{"formula": "ScVRu2", "sg": "Fm-3m", "xc": "RPA on RPBE's orbitals, for r²SCAN's lowest face", "surface energy γ (RPA) [J m⁻²]": 2.64}